Simulation summary

According to r2SCAN, AlCoGaIr (space group P4mm, no. 99) has an interband ε2 averaged over 800–2500 nm of 22.